TiCoRhCu (No. 47) by r²SCAN => Re(ε) at 633 nm 9.2, ε2 at 633 nm 50
KPtPaSe₃ (No. 63) by r2SCAN+rVV10 => hole effective mass along the a axis 0.57 m₀, mh* (∥ c) 3.1 m₀
BiGaHf2O8 (P2) by DD-r2SCANH with spin-orbit coupling => offset of the lowest direct gap above the band gap computed with DD-r²SCANH 0.00 eV
Sc₄Co₂NiZn (No. 166) by HSE06 => bulk modulus B 112 GPa
Sr6HoSc(BO3)6 (R-3) by r²SCAN => E_CB2 − E_CB1 0.00 eV, hole effective mass 8.5 m₀, m*_DOS,h 16 m₀, Nv at room temperature 1.6e+21 cm⁻³
WMoTe3Se (P-6m2), at 600 K by r2SCAN+rVV10 => cutoff frequency for 50% of the phonon heat transport in 100 nm grains 65 cm⁻¹, cutoff frequency for 90% of the phonon heat transport in 100 nm grains 103 cm⁻¹
CoGaWO₆ (No. 102) by HSE06 => calculated direct gap Eg^dir 2.87 eV, calculated Eg^SOC 2.87 eV
BaInSn₆ (No. 38) by r²SCAN => DOS at EF 0.44 per eV per atom